We ran r2SCAN+rVV10 on K3Bi3USe8 (R-3m) and found that its energy separation to the next valence band of the same spin is 0.00 eV. We ran DFT-r2SCAN on Mg5Rh2Ir (I4/mmm) and found that its total DOS at the Fermi energy calculated with SOC is 0.36 per eV per atom and its cohesive energy per atom with spin-orbit coupling (SOC) is 3.54 eV atom⁻¹. When Cr1 P1 Se4 (P-1) is calculated with r2SCAN+rVV10, the mean atomic volume is 25.1 Å^3/atom. When Bi1 Po1 Tl3 (P2<sub>1</sub>/m) is calculated with r2SCAN+rVV10, the average atomic basin volume of thallium from Bader analysis is 31.6 Å^3, the average atomic basin volume of bismuth from Bader analysis is 36.0 Å^3 and the average atomic basin volume of polonium from Bader analysis is 41.7 Å^3. When Al1 O6 Ru1 Sr2 (Fm-3m) (biaxially strained by +1.5% in the (001) plane) is calculated with DFT-PBEsol (remark: not the ground state), the lowest ω<sub>opt</sub>(Γ) (< 0 if imaginary) is -51.74 cm^-1. We ran DFT-r2SCAN on Na3MoO3F3 (R3) (at 300 K) and found that its κ<sub>lat</sub> is 2.1 W/(m K), its k<sub>L</sub> (no isotope scattering) is 2.1 W/(m K), its lattice thermal conductivity κ<sub>L</sub> for 100 nm grains is 1.7 W/(m K), its thermal diffusivity α (lattice only) is 0.81 mm²/s, its volumetric specific heat at constant volume is 2.58 MJ/(m³ K) and its heat-capacity-weighted anharmonic phonon linewidth as a percentage of frequency is 4.3. We ran DFT-r2SCAN on Al1 Ga2 N3 (Imm2) and found that its static ε<sub>r</sub> is 9.2. We ran DFT-r2SCAN on Ce2 Ir3 Rh1 Si4 (P-4m2) and found that its mean atomic volume is 17.0 Å^3/atom. We ran DFT-r2SCAN on Al7 La2 Zn1 (P-4m2) and found that its λ<sub>dip</sub> (reflectance) is 490 nm and its reflectivity at the dip wavelength is 58 %. When YbBr3 (C2/m) is calculated with r2SCAN+rVV10, the m<sub>e</sub>* at 12° from the ab-plane normal is 5.4 m_e, the b-axis electron effective mass is 17 m_e and the effective mass m<sub>n</sub>* for electrons 12° away from the a axis is 20 m_e. When Ge1 Li2 Se4 Th1 (P2/m) is calculated with DFT-r2SCAN, the V<sub>zz</sub>(Th) is -11.9 ×10²¹ V/m², the electric field gradient asymmetry η at the thorium nucleus is 0.81, the absolute value of the nuclear quadrupole coupling constant of thorium is 896 MHz, the highest zero-field quadrupole resonance frequency of the Th nuclei is 245 MHz, the V<sub>zz</sub>(Ge) is 1.69 ×10²¹ V/m² and the electric field gradient asymmetry η at the germanium nucleus is 0.11. We ran self-consistent phonons (a learned potential corrected by r2SCAN, on DFT's structure as the potential relaxed it when warm) on indium titanate (Pnma) and found that its vibrational free energy at room temperature from SCPH with an r2SCAN-corrected potential is 37.5 meV per atom, its SCPH atomic volume at room temperature using an r2SCAN-corrected potential is 12.01 Å^3/atom and its σ^A (300 K, SCPH, r²SCAN-corrected ML potential) is 0.235. We ran DFT-r2SCAN on Hf1 Ir2 Nb1 (P4/mmm) and found that its real part of the dielectric constant at a wavelength of 633 nm is 10 and its imaginary dielectric function ε<sub>2</sub>(633 nm) is 21. We ran r2SCAN+rVV10 on MgSnF6 (R-3) and found that its calculated bandgap is 6.31 eV. We ran r2SCAN with HSE06 band edges on K substituting for Ba in Ba3 Bi2 O16 P4 (C2/c) (8f site at (0.22, 0.06, 0.77), most favorable growth conditions for the defect) (remark: further charges may be stable) and found that its defect formation energy of the 0 charge state for E<sub>F</sub> at the valence band edge is 1.35 eV and its defect formation energy of the -1 charge state for E<sub>F</sub> at the valence band edge is 2.88 eV. When Co2Si (Fm-3m) is calculated with DFT-r2SCAN (remark: doubtful), the magnetic moment per atom is 0.26 μ_B/atom. We ran r2SCAN with HSE06 band edges on a vacancy on the In sublattice in Ca3 In1 P3 (Pnma) (remark: further charges may be stable) and found that its transition level ε(+3/+1) measured from the VBM is 0.28 eV, its transition level ε(+3/+1) measured down from the CBM is 1.39 eV, its transition level ε(+1/-2) measured from the VBM is 0.65 eV, its transition level ε(+1/-2) measured down from the CBM is 1.03 eV, its transition level ε(-2/-3) measured from the VBM is 0.69 eV and its transition level ε(-2/-3) measured down from the CBM is 0.99 eV. When ThTa2O7 (C2/m) (at 300 K) is calculated with DFT-r2SCAN, the median speed of the phonons responsible for heat conduction along the easiest heat-flow direction is 2.7 km s⁻¹ and the median relaxation time of heat-carrying phonons along the highest-κ direction is 1.7 ps. When Ca2 Co1 (I4/mmm) is calculated with DFT-r2SCAN (remark: With all its spins parallel, the crystal lies 106 meV per spin above this order in r2SCAN, which is far more than in the model. So its spins don't follow the model, and none of these values can be relied on), the T<sub>N</sub> is 455 K, the mean-field critical temperature is 535 K and the energy width of the spin-wave spectrum is 359 meV. When Ca2Mg2SiGe (P21/m) is calculated with DFT-r2SCAN, the mean atomic volume is 22.9 Å^3/atom. When the (010) facet of N1 Ti3 Tl1 (Cmcm) is calculated with DFT-r2SCAN, the E<sub>vac</sub> − E<sub>F</sub> is 4.33 eV. We ran DFT-HSE06 on the (311) facet of L12 Fe<sub>3</sub>Pt (Pm-3m) (thickness t = 5.5 Å) and found that its D(E) averaged from about 0.2 eV below to about 0.2 eV above E<sub>F</sub> is 0.266 states/eV per atom, its degree of spin polarisation around E<sub>F</sub> is -16.46 % and its maximum local spin moment is 3.516 μB. We ran DFT-r2SCAN on Al2 As4 B1 In1 (P3m1) and found that its formation energy from the elements is -0.21 eV atom⁻¹. We ran r2SCAN+U on Fe1 Mn2 O5 (Cmcm) and found that its elastic stiffness constant C<sub>11</sub> is 243 GPa, its elastic stiffness constant C<sub>12</sub> is 137 GPa, its elastic stiffness constant C<sub>13</sub> is 108 GPa, its elastic stiffness constant C<sub>22</sub> is 239 GPa, its elastic stiffness constant C<sub>23</sub> is 101 GPa and its elastic stiffness constant C<sub>33</sub> is 335 GPa.